Q: What does DFT-PBE give for Sc2InAlO6 in #8?
A: The cell volume is 256.5 Å³ and the number of formula units Z is 2.

Task: estimate the DFT (LDA) result for SiSn in #186.
Answer: cell volume 106.8 Å³, number of formula units Z 2 and volume per atom 26.70 Å³

Q: What does r2SCAN+U give for ZnNiTiO(PO4)2 in #62?
A: The cell volume is 653.5 Å³ and the number of atoms in the cell is 56.

Task: estimate the PET-MAD-S 1.6+D3(BJ) (machine-learned potential) result for Cs2Ba2Cl3Br3 in Pmm2.
Answer: cell volume 449.5 Å³ and number of atoms in the cell 10

Q: What does DFT-r2SCAN give for Ti2WCo6Ni3 in #160?
A: The cell volume (hexagonal axes) is 404.9 Å³, the number of formula units Z is 3 and the volume per atom is 11.25 Å³.

Task: estimate the DFT-PBE result for Cu2ZnSnSe4 in Amm2.
Answer: cell volume (Z = 2) 384.5 Å³

Q: What does DFT-r2SCAN give for Y4RuZn3 in #123?
A: The cell volume is 174.8 Å³ and the number of formula units Z is 1.

Q: What does DFT-r2SCAN give for Ba2ZnO3 in Immm?
A: The cell volume (12 atoms) is 204.1 Å³.

Q: What does DFT-PBEsol give for PdCu2Al in #123?
A: The cell volume (4 atoms) is 51.08 Å³.

Q: What does DFT-r2SCAN give for Nb5Cu in #65?
A: The cell volume (Z = 2) is 204.2 Å³.

Task: estimate the DFT-HSE06 result for KGa3Al2SnP6 in #156.
Answer: cell volume (Z = 1) 290.6 Å³ and volume per atom 22.35 Å³

Q: What does DFT-PBEsol give for Co2Zn2SnGe in #38?
A: The cell volume is 184.3 Å³ and the number of formula units Z is 2.